DFT results

NaV3O6 [P-1] by r2SCAN+U → net magnetic moment 4.0 μB per formula unit
Ba2MgF6 [P63mc] by r2SCAN → net magnetic moment 0.00 μB per formula unit
RbPbNb₃MoO₁₂ [#8] by r2SCAN → net magnetic moment 0.00 μB per formula unit
SrLuMoH₇ [#156] by r2SCAN → net magnetic moment 0.00 μB per formula unit
manganese dichloride [#224] by r2SCAN+U → net magnetic moment 0.00 μB per formula unit
CdMnSSe [#8] by r2SCAN → net magnetic moment 0.00 μB per formula unit
TlCuZn₁₄S₁₆ [#156] by r2SCANh → net magnetic moment 0.00 μB per formula unit
Cs2WO4 [Pnma] by r2SCAN → net magnetic moment 0.00 μB per formula unit
CsZnUTe₃ [#63] by r2SCAN+rVV10 → net magnetic moment 3.0 μB per formula unit
Rh3Cu3Ni2 [Amm2] by rMS-RPBEl (remark: doubtful; another spin order may be lower) → net magnetic moment 3.11 μB per formula unit
NdAgO₂ [#166] by r2SCAN (remark: 4f moments left out) → net magnetic moment 0.00 μB per formula unit
NaZnP [P4/nmm] by vdW-DF3-opt2 → net magnetic moment 0.00 μB per formula unit
Y₂SiTe [#141] by r2SCAN → net magnetic moment 0.00 μB per formula unit
CaMgP2Se6 [P-31c] by HSEsol → net magnetic moment 0.00 μB per formula unit
V₂Co₃Ni₃ [#47] by GAM (remark: doubtful) → net magnetic moment 0.68 μB per formula unit
EuZn₃In [#107] by PBEsol+SOC (remark: another spin order may be lower) → net magnetic moment 6.91 μB per formula unit
TiFeSb [#129] by r2SCAN+rVV10 → net magnetic moment 1.20 μB per formula unit
La₆PdI₈ [#148] by r2SCAN+rVV10 → net magnetic moment 0.00 μB per formula unit
NaCo2S2 [Pnma] by r2SCAN → net magnetic moment 0.28 μB per formula unit
AgZnInSe₃ [#8] by r2SCAN → net magnetic moment 0.00 μB per formula unit
MgInBr₃ [#62] by r2SCAN+rVV10 → net magnetic moment 0.00 μB per formula unit
YPt₂In [#225] by PBEsol → net magnetic moment 0.00 μB per formula unit
Ba₄La₈Zn₃FeO₂₀ [#111] by r2SCAN+U (remark: the magnetic order is undecided) → net magnetic moment 4.00 μB per formula unit
CoPt₂Ni₄ [#12] by r2SCAN (remark: another spin order may be lower) → net magnetic moment 5.53 μB per formula unit